As measured, Na (bcc, Im-3m) at ambient pressure has a band gap of 0 eV (a metal, no gap). Calculations on bcc Na (under 8 GPa) with LDA (VWN) yield a calculated band gap of 0.00 eV.
With HSE06 hybrid DFT, we obtain for cubic Hg4TeS3 in P-43m a calculated band gap of 0.17 eV.
Calculations on Sr3Ho4O9 in R3 with r2SCAN meta-GGA (remark: 4f moments left out) yield a magnetic moment of 0.00 μB/atom.
Calculations on orthorhombic Zn2TaN3 in Cmc2_1 with r2SCAN, averaged at 300 K yield a mean hole mass of 1.78 mₑ.